Calculated properties

[r2SCAN with HSE06 band edges] AlY3O6 (space group Cmc21, no. 36), O-site vacancy (V_O), 8b lattice site, (x, y, z) = (0.16, 0.02, 0.27), growth limit where this defect forms most easily: formation energy E_f of the defect with charge +2 for a Fermi level at the top of the valence band = -6.25 eV, formation energy E_f of the defect with charge +1 for a Fermi level at the top of the valence band = -2.89 eV, formation energy E_f of the defect with charge 0 for a Fermi level at the top of the valence band = 1.47 eV, formation energy E_f of the defect with charge -1 for a Fermi level at the top of the valence band = 7.00 eV, formation energy E_f of the defect with charge -2 for a Fermi level at the top of the valence band = 12.84 eV, formation energy E_f of the defect with charge -3 for a Fermi level at the top of the valence band = 18.93 eV
[r2SCAN+rVV10 with HSE06 band edges] B1 BaTe, O atom occupying a Te lattice site (O_Te), at the chemical potential limit most favorable to the defect: formation energy E_f of the defect with charge +2 for a Fermi level at the top of the valence band = 1.57 eV, formation energy E_f of the defect with charge +1 for a Fermi level at the top of the valence band = 2.59 eV, formation energy E_f of the defect with charge 0 for a Fermi level at the top of the valence band = 1.74 eV
[r2SCAN with HSE06 band edges] rock-salt CaS (space group Fm-3m), Ca vacancy, in the growth that favours it most: formation energy E_f of the defect with charge +4 for a Fermi level at the top of the valence band = 2.39 eV, formation energy E_f of the defect with charge +3 for a Fermi level at the top of the valence band = 2.29 eV, formation energy E_f of the defect with charge +2 for a Fermi level at the top of the valence band = 2.00 eV, formation energy E_f of the defect with charge +1 for a Fermi level at the top of the valence band = 2.91 eV, formation energy E_f of the defect with charge 0 for a Fermi level at the top of the valence band = 3.50 eV, formation energy E_f of the defect with charge -1 for a Fermi level at the top of the valence band = 3.62 eV
[r2SCAN with HSE06 band edges] TiCu2Te3 (space group C2/m, no. 12), Al atom occupying a Ti lattice site (Al_Ti), at the chemical potential limit most favorable to the defect: formation energy E_f of the defect with charge 0 for a Fermi level at the top of the valence band = 0.72 eV, formation energy E_f of the defect with charge -1 for a Fermi level at the top of the valence band = 0.73 eV
[r2SCAN with HSE06 band edges] orthorhombic Ca3AsN, O atom occupying a N lattice site (O_N), at the chemical potential limit most favorable to the defect (remark: further charges may be stable): formation energy E_f of the defect with charge +1 for a Fermi level at the top of the valence band = -1.18 eV, formation energy E_f of the defect with charge 0 for a Fermi level at the top of the valence band = 0.51 eV